Simulation summary

Q: What does r2SCAN+rVV10 give for rhombohedral AlF3?
A: The formation energy is -3.91 eV/atom.
In experiments on it, the formation enthalpy is -1510.4 kJ/mol, or -3.9136 eV/atom (hexagonal, 298 K).

Task: estimate the DFT-r2SCAN result for Co2 Th1 (space group P6/mmm, No. 191).
Answer: volume 18.7 Å^3/atom

Q: What does r2SCAN+U give for MgVICl3 (space group P2/m)?
A: The max. atomic moment is 2.40 μ_B, the volume magnetization μ0M is 0.00 T and the magnetic energy difference ΔE = E_other − EFM (lowest-energy other order) is -115 meV per magnetic atom.

Task: estimate the DFT-PBEsol result for Rb4IF3 (space group Pm-3m).
Answer: volume 32.5 Å^3/atom